First-principles data

Q: What does r²SCAN+rVV10 give for BiSiSe3 in R-3?
A: The electron effective mass for density of states calculations is 0.22 mₑ, the effective density of states in the conduction band at 300 K is 2.7e+18 cm^-3, the energy separation between the two lowest conduction bands is 1.04 eV, the valence-band hole effective mass is 0.56 mₑ, the m$_{dh}$* is 0.67 mₑ and the effective density of states at the valence band edge at 300 K is 1.4e+19 cm^-3.

Task: estimate the DFT (r2SCAN) result for Mg$_3$Pd in Pmmn.
Answer: V$_{zz}$ at the Pd nucleus 2.12 ×10²¹ V/m², η of the EFG at Pd 0.51, Pd quadrupolar coupling constant C$_Q$ (absolute value) 33.9 MHz and frequency of the uppermost Pd NQR line 9.71 MHz

Q: What does DFT (r2SCAN) give for Sc$_5$Ni$_4$Ge$_6$ in Immm?
A: The L* is 76, the a* is 1, the CIELAB b* is 2 and the chroma C* is 3.

Task: estimate the DFT (r2SCAN) result for ZrNiAl-type ErPdAl.
Answer: electron-phonon coupling strength 0.48, percentage of the electron-phonon coupling constant λ from the three lowest branches 28 %, SC transition temperature with 4f magnetism ignored 0.68 K, superconducting critical temperature T$_c$ in anisotropic theory with 4f magnetism ignored 0.75 K, McMillan superconducting critical temperature in the absence of 4f moments 0.82 K and superconducting transition temperature from the Allen–Dynes equation without 4f moments 0.83 K

Task: estimate the DFT (r2SCAN) result for BaGa$_2$AlGe in Imm2.
Answer: modulus of rigidity (G) 31.3 GPa, Young's modulus (Y) 78.6 GPa, ν 0.26, density ρ 5.50 g/cm³, B 53.7 GPa and A$_U$ 1.1

Q: What does DFT (r2SCAN) give for a lead-on-gold substitution ($\mathrm{Pb_{Au}}$) in SrAuP in P6$_3$/mmc (1 in every 8 substituted)?
A: The a is 4.364 Å, the lattice parameter c is 8.706 Å, the average nearest-neighbor distance at the 3-coordinate dopant site is 2.753 Å and the atomic volume change ΔΩ/Ω$_0$ is 3.272 %.

Q: What does Boltzmann equation in PBEsol give for Ag$_2$CdP$_8$ in P2$_1$/c (temperature: 300)?
A: The average lattice thermal conductivity at 300 K from the Boltzmann transport equation (PBEsol) is 0.80 W/m-K, the phonon thermal conductivity κ$_{ph}$ in the direction where it is lowest, from the Boltzmann equation with the PBEsol functional at 300 K is 0.64 W/m-K, the lattice thermal conductivity anisotropy κ$_{max}$/κ$_{min}$ at 300 K (PBEsol, BTE) is 1.54, the mean relative phonon linewidth at 300 K (BTE, PBEsol) is 3.98 % and the κ$_C$/(κ$_P$ + κ$_C$) at T = 300 K (PBEsol phonon BTE) is 22.13 %.

Q: What does r²SCAN with HSE06 band edges give for interstitial H in gamma-BiB3O6 in P21/c (in the growth that favours it most)?
A: The formation energy with the Fermi level at midgap is 0.76 eV.

Q: What does DFT (r2SCAN) give for Ag$_5$Al$_4$ in P-1?
A: The bulk modulus is 106 GPa.

Task: estimate the hybrid DFT (HSE06) result for FeNi$_3$Rh$_2$ in C2/m.
Answer: calculated bandgap energy 0.00 eV

Q: What does r²SCAN+rVV10 with HSE06 band edges give for In vacancy in AgInGeTe4 in I-4 (in the growth that favours it most) (remark: further charges may be stable)?
A: The formation energy with the Fermi level at midgap is 1.04 eV.

Task: estimate the DFT (r2SCAN) result for Fe$_2$Zn$_3$ in I4/mmm.
Answer: real part of the dielectric function at 633 nm -6.7 and imaginary part of the dielectric function at 633 nm 16